With r2SCAN+U, we obtain for the potassium iron oxide K13Fe17O32 (space group I-4) a cell volume V (Z = 2) of 1972 Å³ and a volume per atom of 15.90 Å³.
Calculations on AlB2-type B2Y with GGA-PBEsol yield a volume of the unit cell (Z = 1) of 35.48 Å³ and a volume per atom of 11.83 Å³.
With r2SCAN+rVV10, we obtain for the titanium cobalt silicide TiCoSi (space group F-43m) a unit cell volume (12 atoms) of 169.0 Å³.
With r²SCAN, we obtain for intermetallic SrNiAu2 (space group R3m) a unit cell volume (hexagonal axes, 12 atoms) of 269.1 Å³.
Calculations on C49 Si2Ti with r²SCAN yield a volume of the unit cell (12 atoms) of 169.9 Å³.
With HISS, we obtain for the titanium aluminum carbide Ti2AlC (space group R-3m) a cell volume (hexagonal axes, 12 atoms) of 163.4 Å³.
Calculations on LiCaN (space group Pnma) with GGA-PBEsol yield a unit-cell volume (Z = 4) of 167.5 Å³ and a volume per atom of 13.96 Å³.
With GGA-PBEsol, we obtain for the platinum gold boride Pt3AuB4 (space group C222) a unit cell volume of 220.4 Å³ and a number of atoms in the cell of 16.
With rev-vdW-DF2, we obtain for AlGeSe3 (space group P-31m) a volume of the unit cell (Z = 2) of 236.9 Å³.
Calculations on the strontium cadmium nitride SrCd2N2 (space group P-3m1) with SevenNet-0 (machine-learned potential) yield a volume of the conventional unit cell of 84.71 Å³ and a number of formula units Z of 1.
Calculations on Rb2MgF2I2 (space group I4/mmm) with GGA-PBEsol yield a unit cell volume (Z = 2) of 363.4 Å³ and a volume per atom of 25.96 Å³.
With GGA-PBEsol, we obtain for O6Si2Ti (space group C222) a volume of the unit cell of 283.4 Å³, a number of atoms in the cell of 18 and a volume per atom of 15.74 Å³.
Calculations on intermetallic PdIn (space group C2/m) with HSEsol yield a unit cell volume of 361.9 Å³ and a number of atoms in the cell of 20.
Calculations on the nickel copper silicide Ni2CuSi2 (space group P21/m) with r²SCAN yield a unit cell volume of 115.2 Å³, a number of atoms in the cell of 10 and a volume per atom of 11.52 Å³.
With GGA-PBE, we obtain for the gallium indium nitride GaInN2 (space group Cm) a volume of the conventional unit cell of 219.8 Å³ and a number of formula units Z of 4.
Calculations on the rubidium tantalum oxide Rb3TaO4 (space group Pmn21) with r2SCAN+rVV10 yield a unit cell volume of 380.2 Å³ and a number of formula units Z of 2.
With GGA-PBEsol, we obtain for Ti4AuZn (space group P4/mmm) a cell volume of 96.62 Å³, a number of atoms in the cell of 6 and a volume per atom of 16.10 Å³.
With RPBE, we obtain for the manganese bismuth chloride Mn2BiCl (space group P-6m2) a unit-cell volume (Z = 1) of 101.3 Å³.
Calculations on CuGe2O7Sr2 (space group P-421m) with PET-OMat-S (machine-learned potential) yield a cell volume of 371.3 Å³, a number of formula units Z of 2 and a volume per atom of 15.47 Å³.
Calculations on SrCa3Rh2Ag2N2 (space group Fmmm) with HSE06 yield a volume of the conventional unit cell of 806.3 Å³ and a number of formula units Z of 4.
Calculations on intermetallic CuIr (space group P-6m2) with GGA-PBEsol yield a unit cell volume of 26.10 Å³ and a number of formula units Z of 1.
Calculations on BaSr2Ti3O9 (space group P4/mmm) with GGA-PBEsol yield a unit cell volume of 180.9 Å³ and a number of atoms in the cell of 15.
Calculations on Rb2TeO4 (space group I4/mmm) with r²SCAN yield a cell volume (Z = 2) of 226.0 Å³.
Calculations on the potassium gold arsenide KAu2As (space group I-42d) with r2SCAN+rVV10 yield a volume of the conventional unit cell of 495.0 Å³, a number of formula units Z of 4 and a volume per atom of 30.94 Å³.